Within PBEsol+DMFT, AgNiBa4O8 (Cmmm) is found to have a maximum PM-phase persistent d-shell moment of 0.109 Bohr magnetons, an instantaneous d-shell moment (maximum over sites) of 1.207 Bohr magnetons and a quasiparticle mass enhancement 1/Z of 1.131.
Within hybrid DFT (HSE06), Co5KSe8 (C2/m) is found to have a calculated VBM–CBM gap of 0.6 eV.
The In-In pair (In_Cd–In_Cd) in zinc-blende cadmium telluride was studied in hybrid DFT (HSE06) (remark: shallow levels aren't counted), where its highest charge state in which the defect is stable equals 2 e and its lowest stable charge state equals 0 e.
Within DFT (r2SCAN), TaCu3Te2S2 (Cmm2) is found to have an optical dielectric constant of 7.21, an ionic dielectric constant of 0.29, a refractive index of 2.69, a linear birefringence of 0.184, a below-bandgap Fresnel reflectance of 0.209 and an electronic polarizability of 30.3 Å³ per formula unit.
Within DFT (r2SCAN), TlRbSO4 (Cmcm) is found to have an average Bader charge of Rb of 0.89 e, an average Bader charge of Tl of 0.85 e, an average Bader charge of S of 4.03 e and an average Bader charge of O of -1.44 e.
K2SiO2N2H4 (P2_1/c) was studied in DFT (r2SCAN), where its r.m.s. amplitude of vibration of oxygen parallel to the a axis at 298 K equals 0.144 Å, its RMS atomic displacement (O, b axis, 298 K) equals 0.123 Å, its rms thermal displacement of O atoms parallel to c at 298 K equals 0.133 Å, its r.m.s. amplitude of vibration of nitrogen parallel to the a axis at 298 K equals 0.135 Å, its RMS atomic displacement (N, b axis, 298 K) equals 0.135 Å and its rms thermal displacement of N atoms parallel to c at 298 K equals 0.123 Å.
Within DFT (r2SCAN), Na4BiInO6 (C2) is found to have an effective hole mass along a direction tilted 3° from the normal to the b–c plane of 8.0 m_0, a mh* along b of 12 m_0 and a hole mass 3° off the c-axis of 16 m_0.
Within DFT (r2SCAN), TcZrBa2O6 (Fm-3m) is found to have an E_hull of 0.0 meV per atom, an E_coh per atom of 6.32 eV/atom and a ρ of 6.65 g cm⁻³.
AlInTl2F6 (R-3) was studied in DFT (r2SCAN), where its E_hull equals 46 meV per atom, its E_coh per atom equals 4.23 eV/atom, its ρ equals 6.53 g cm⁻³ and its spin-orbit-corrected formation energy per atom equals -2.645 eV/atom.
A native Sc interstitial in Sc4Ba3O9 (R-3m) was studied in r2SCAN with HSE06 band edges (remark: further charges may be stable), where its ZPL for capture of a valence-band hole (initial charge state +2) equals 3.91 eV, its E_rel (h⁺ capture at q = +2) equals 0.76 eV, its mean energy of the phonons coupled to hole capture by a centre of charge +2 equals 64 meV, its lower limit on the Huang–Rhys factor for hole capture by a center of charge +2 equals 11.9, its classical barrier for nonradiative hole capture in charge state +2 equals 3.24 eV and its PL band maximum ħω_max for radiative capture of a VBM hole in charge state +2 equals 3.15 eV.
Within MVS, CClAs (I4mm) is found to have a calculated VBM–CBM gap of 3.7 eV.
Within DD-RSH-CAM, La at the Ba position in Bi2ZnBa2 (Ibam) is found to have an ε(+/0) − Ev of 0.56 eV and an Ec − ε(+/0) of 0.02 eV.
Within hybrid DFT (HSE06), TlDyIn2Cl6 (R3) (remark: 4f levels left out) is found to have a calculated VBM–CBM gap of 3.8 eV.
Within r2SCANh, InNbP2O8 (C2/m) is found to have an absorption edge at α = 10 μm⁻¹ of 4.699 eV, a reflectivity at 589 nm of 9.564 %, a refractive index at 589 nm of 1.895, an imaginary part of the refractive index at 589 nm of 0.000, a refractive index at 193 nm of 2.084 and an imaginary part of the refractive index at 193 nm of 1.126.
Within DFT (r2SCAN), CaEuPd4Tl2 (P-6m2) is found to have an ε2^inter(0.5 eV) of 106, an ε2^inter(0.75 eV) of 56, an ε2^inter(1 eV) of 29, an ε2^inter(1.25 eV) of 16, an ε2^inter(1.5 eV) of 11 and an ε2^inter(2 eV) of 9.4.
Within r2SCAN+U+rVV10 shifted to the HSE06 gap, MnLiRbCl4 (P2_1/m) is found to have a refractive index extrapolated to infinite wavelength of 1.69, an optical dielectric constant of 2.87, a refractive index at 589 nm of 1.72, an optical anisotropy Δn in the long-wavelength limit of 0.030, an optical anisotropy Δn (589 nm) of 0.031 and an Abbe number of 45.